DFT results

2H-AuAlO2 (P63/mmc), at 600 K | r2SCAN meta-GGA | 50% quantile of the κ_L-weighted phonon frequency distribution for a 100 nm grain size: 155 cm⁻¹ | 90% quantile of the κ_L-weighted phonon frequency distribution for a 100 nm grain size: 411 cm⁻¹
Sr2Al6O11 (Pnnm, No. 58), at 600 K | r2SCAN meta-GGA | 50% quantile of the κ_L-weighted phonon frequency distribution for a 100 nm grain size: 141 cm⁻¹ | 90% quantile of the κ_L-weighted phonon frequency distribution for a 100 nm grain size: 550 cm⁻¹
YAgSe2 (P2_12_12_1, No. 19), at 300 K | r2SCAN meta-GGA | 50% quantile of the κ_L-weighted phonon frequency distribution for a 100 nm grain size: 30 cm⁻¹ | 90% quantile of the κ_L-weighted phonon frequency distribution for a 100 nm grain size: 153 cm⁻¹
chalcopyrite MgSnAs2, at 600 K | r2SCAN+rVV10 | 50% quantile of the κ_L-weighted phonon frequency distribution for a 100 nm grain size: 46 cm⁻¹ | 90% quantile of the κ_L-weighted phonon frequency distribution for a 100 nm grain size: 111 cm⁻¹
orthorhombic NdMnO3, at 300 K | r2SCAN+U | 50% quantile of the κ_L-weighted phonon frequency distribution for a 100 nm grain size: 81 cm⁻¹ | 90% quantile of the κ_L-weighted phonon frequency distribution for a 100 nm grain size: 384 cm⁻¹
MgRu2O6 (P-31m, No. 162), at 600 K | r2SCAN meta-GGA | 50% quantile of the κ_L-weighted phonon frequency distribution for a 100 nm grain size: 91 cm⁻¹ | 90% quantile of the κ_L-weighted phonon frequency distribution for a 100 nm grain size: 291 cm⁻¹
SrNi3(CO3)4 (R32, No. 155), at 300 K | r2SCAN+U | 50% quantile of the κ_L-weighted phonon frequency distribution for a 100 nm grain size: 86 cm⁻¹ | 90% quantile of the κ_L-weighted phonon frequency distribution for a 100 nm grain size: 199 cm⁻¹
Mg6ZnCoO8 (P4/mmm, No. 123), at 600 K | r2SCAN+U | 50% quantile of the κ_L-weighted phonon frequency distribution for a 100 nm grain size: 190 cm⁻¹ | 90% quantile of the κ_L-weighted phonon frequency distribution for a 100 nm grain size: 415 cm⁻¹
LaBiO4 (C2/c, No. 15), at 600 K | r2SCAN meta-GGA | 50% quantile of the κ_L-weighted phonon frequency distribution for a 100 nm grain size: 65 cm⁻¹ | 90% quantile of the κ_L-weighted phonon frequency distribution for a 100 nm grain size: 322 cm⁻¹
ZnGa4As4S (R3m, No. 160), at 600 K | r2SCAN meta-GGA | 50% quantile of the κ_L-weighted phonon frequency distribution for a 100 nm grain size: 70 cm⁻¹ | 90% quantile of the κ_L-weighted phonon frequency distribution for a 100 nm grain size: 136 cm⁻¹
Gd3WO6Cl3 (P6_3/m, No. 176), at 300 K | r2SCAN meta-GGA | 50% quantile of the κ_L-weighted phonon frequency distribution for a 100 nm grain size: 55 cm⁻¹ | 90% quantile of the κ_L-weighted phonon frequency distribution for a 100 nm grain size: 395 cm⁻¹
In3CrO6 (R-3, No. 148), at 300 K | r2SCAN+U | 50% quantile of the κ_L-weighted phonon frequency distribution for a 100 nm grain size: 79 cm⁻¹ | 90% quantile of the κ_L-weighted phonon frequency distribution for a 100 nm grain size: 167 cm⁻¹
Sr(VO)2(PO4)2 (Fdd2), at 300 K | r2SCAN+U | 50% quantile of the κ_L-weighted phonon frequency distribution for a 100 nm grain size: 81 cm⁻¹ | 90% quantile of the κ_L-weighted phonon frequency distribution for a 100 nm grain size: 301 cm⁻¹
Hg2Mn3O8 (C2/m), at 300 K | r2SCAN+U | 50% quantile of the κ_L-weighted phonon frequency distribution for a 100 nm grain size: 89 cm⁻¹ | 90% quantile of the κ_L-weighted phonon frequency distribution for a 100 nm grain size: 355 cm⁻¹
Mg2Ni3O8 (C2/m, No. 12), at 300 K | r2SCAN+U | 50% quantile of the κ_L-weighted phonon frequency distribution for a 100 nm grain size: 134 cm⁻¹ | 90% quantile of the κ_L-weighted phonon frequency distribution for a 100 nm grain size: 282 cm⁻¹
Li2SiO3 (Cmc2_1, No. 36), at 300 K | r2SCAN meta-GGA | 50% quantile of the κ_L-weighted phonon frequency distribution for a 100 nm grain size: 128 cm⁻¹ | 90% quantile of the κ_L-weighted phonon frequency distribution for a 100 nm grain size: 328 cm⁻¹
AgAuSe4 (P2/c, No. 13), at 300 K | r2SCAN meta-GGA | 50% quantile of the κ_L-weighted phonon frequency distribution for a 100 nm grain size: 30 cm⁻¹ | 90% quantile of the κ_L-weighted phonon frequency distribution for a 100 nm grain size: 79 cm⁻¹
Sc3RhO6 (R-3), at 600 K | r2SCAN meta-GGA | 50% quantile of the κ_L-weighted phonon frequency distribution for a 100 nm grain size: 101 cm⁻¹ | 90% quantile of the κ_L-weighted phonon frequency distribution for a 100 nm grain size: 258 cm⁻¹
Ga2Se2S (Imm2, No. 44), at 600 K | r2SCAN+rVV10 | 50% quantile of the κ_L-weighted phonon frequency distribution for a 100 nm grain size: 58 cm⁻¹ | 90% quantile of the κ_L-weighted phonon frequency distribution for a 100 nm grain size: 106 cm⁻¹
VCoAs (Pnma, No. 62), at 600 K | r2SCAN meta-GGA | 50% quantile of the κ_L-weighted phonon frequency distribution for a 100 nm grain size: 116 cm⁻¹ | 90% quantile of the κ_L-weighted phonon frequency distribution for a 100 nm grain size: 224 cm⁻¹
Sr2ZnAsP (Cmc2_1, No. 36), at 300 K | r2SCAN+rVV10 | 50% quantile of the κ_L-weighted phonon frequency distribution for a 100 nm grain size: 66 cm⁻¹ | 90% quantile of the κ_L-weighted phonon frequency distribution for a 100 nm grain size: 177 cm⁻¹
PbYCuS3 (Pnma, No. 62), at 300 K | r2SCAN meta-GGA | 50% quantile of the κ_L-weighted phonon frequency distribution for a 100 nm grain size: 90 cm⁻¹ | 90% quantile of the κ_L-weighted phonon frequency distribution for a 100 nm grain size: 158 cm⁻¹
Zn2SnGeN4 (Pmn2_1, No. 31), at 600 K | r2SCAN meta-GGA | 50% quantile of the κ_L-weighted phonon frequency distribution for a 100 nm grain size: 89 cm⁻¹ | 90% quantile of the κ_L-weighted phonon frequency distribution for a 100 nm grain size: 200 cm⁻¹
CaCoSi2O6 (C2/c), at 300 K | r2SCAN+U | 50% quantile of the κ_L-weighted phonon frequency distribution for a 100 nm grain size: 116 cm⁻¹ | 90% quantile of the κ_L-weighted phonon frequency distribution for a 100 nm grain size: 329 cm⁻¹
DyBi2O4I (P4/mmm), at 600 K | r2SCAN meta-GGA | 50% quantile of the κ_L-weighted phonon frequency distribution for a 100 nm grain size: 72 cm⁻¹ | 90% quantile of the κ_L-weighted phonon frequency distribution for a 100 nm grain size: 318 cm⁻¹
CaB4O6F2 (P-1, No. 2), at 300 K | r2SCAN meta-GGA | 90% quantile of the κ_L-weighted phonon frequency distribution for a 100 nm grain size: 600 cm⁻¹
KPrTe4 (P4/nbm, No. 125), at 300 K | r2SCAN+rVV10 | 50% quantile of the κ_L-weighted phonon frequency distribution for a 100 nm grain size: 39 cm⁻¹ | 90% quantile of the κ_L-weighted phonon frequency distribution for a 100 nm grain size: 84 cm⁻¹
CaYbH2Cl2 (P4mm), at 600 K | r2SCAN meta-GGA | 50% quantile of the κ_L-weighted phonon frequency distribution for a 100 nm grain size: 64 cm⁻¹ | 90% quantile of the κ_L-weighted phonon frequency distribution for a 100 nm grain size: 193 cm⁻¹
SrGeN2 (C2/c, No. 15), at 300 K | r2SCAN meta-GGA | 50% quantile of the κ_L-weighted phonon frequency distribution for a 100 nm grain size: 90 cm⁻¹ | 90% quantile of the κ_L-weighted phonon frequency distribution for a 100 nm grain size: 252 cm⁻¹
Ba6Sc2W3O18 (R-3m, No. 166), at 300 K | r2SCAN meta-GGA | 50% quantile of the κ_L-weighted phonon frequency distribution for a 100 nm grain size: 72 cm⁻¹ | 90% quantile of the κ_L-weighted phonon frequency distribution for a 100 nm grain size: 310 cm⁻¹
CrPSeS3 (C2/m, No. 12), at 300 K | r2SCAN+rVV10 | 50% quantile of the κ_L-weighted phonon frequency distribution for a 100 nm grain size: 60 cm⁻¹ | 90% quantile of the κ_L-weighted phonon frequency distribution for a 100 nm grain size: 153 cm⁻¹
In3Al5O12 (Ia-3d, No. 230), at 300 K | r2SCAN meta-GGA | 50% quantile of the κ_L-weighted phonon frequency distribution for a 100 nm grain size: 62 cm⁻¹ | 90% quantile of the κ_L-weighted phonon frequency distribution for a 100 nm grain size: 375 cm⁻¹